optB88-vdW gives hexagonal Cr2PAs (space group P-6m2) (remark: another spin order may be lower) a magnetic moment of 4.52 μB per formula unit. DFT (r2SCAN) predicts that SrAg2ScF8 (space group P-1) has a magnetic moment of 0.00 μB per formula unit. r²SCAN+rVV10 predicts that monoclinic strontium zinc antimonide (SrZn2Sb2) (space group C2/m) has a magnetic moment of 0.00 μB per formula unit. DFT-PBE gives monoclinic SrSO4 (strontium sulfate) (space group P21/m) a magnetic moment of 0.00 μB per formula unit. DFT (r2SCAN) gives trigonal sodium strontium silver arsenide (NaSrAg2As2) (space group P-3m1) a magnetic moment of 0.00 μB per formula unit. DFT-PBEsol gives Co2AsS3 (space group P21) (remark: the magnetic order is undecided) a magnetic moment of 0.35 μB per formula unit. DFT (r2SCAN) predicts that tetragonal Mg-Hf-Ag compound Mg4HfAg5 (space group P4/mmm) has a magnetic moment of 0.66 μB per formula unit. DFT (r2SCAN) gives triclinic copper vanadium oxide (Cu4VO4) (space group P-1) (remark: other calculations of this phase find no net moment) a magnetic moment of 1.00 μB per formula unit.